Computed values

According to r²SCAN+rVV10, tetragonal Tl2NiSiS4 (I4/mcm) has a unit cell volume (Z = 4) of 718.1 Å³.
At the OFR2 level, tetragonal NiAgPb4 (P4/mmm) shows a volume of the unit cell of 150.7 Å³, a number of formula units Z of 1 and a volume per atom of 25.12 Å³.
At the r²SCAN level, trigonal Au2Cd3 (P-3m1) shows a cell volume V of 106.1 Å³, a number of formula units Z of 1 and a volume per atom of 21.21 Å³.
At the GGA-PBEsol level, rhombohedral CaCdC2O6 (R-3) shows a volume of the conventional unit cell (hexagonal axes) of 353.2 Å³ and a number of atoms in the cell of 30.
According to PET-OMAD-S (machine-learned potential), ZrAl2Ga (P4/mmm) has a cell volume V (4 atoms) of 66.79 Å³ and a volume per atom of 16.70 Å³.
At the TM level, hexagonal Sr2ZnCuAs2 (P-6m2) shows a conventional cell volume of 135.6 Å³ and a number of formula units Z of 1.
At the r²SCAN+D3(BJ) level, trigonal Sn3SeS3Te2 (P3m1) shows a cell volume V (9 atoms) of 238.5 Å³.
At the PET-OMat-S (machine-learned potential) level, Mg2SbBr (R-3m) shows a volume of the unit cell (hexagonal axes) of 325.6 Å³ and a number of atoms in the cell of 12.
According to PET-OMat-S (machine-learned potential), orthorhombic SrPd2Sb (Pmmn) has a unit cell volume (Z = 2) of 193.1 Å³.
At the HSE06+D3 level, triclinic C18H16N2O4 (P-1) shows a unit cell volume (40 atoms) of 380.6 Å³.
At the GGA-PBEsol level, LiNbIrAl (P-42m) shows a volume of the conventional unit cell (Z = 4) of 232.7 Å³.
At the GGA-PBE level, rhombohedral Sn2SSe (R-3m) shows a conventional cell volume (hexagonal axes) of 320.9 Å³ and a number of formula units Z of 3.
According to r²SCAN, cubic Sc2TcRu (Fm-3m) has a unit cell volume of 265.9 Å³ and a number of atoms in the cell of 16.
According to GGA-PBEsol, Ag2SnBiTe4 (P2/m) has a conventional cell volume (Z = 1) of 219.0 Å³.
At the r²SCAN+D3 level, tetragonal LiCl·6H2O (P-4) shows a unit cell volume (20 atoms) of 158.8 Å³.
According to r²SCAN, MgFePd4Ga2 (P4/mmm) has a volume of the unit cell of 116.2 Å³ and a number of atoms in the cell of 8.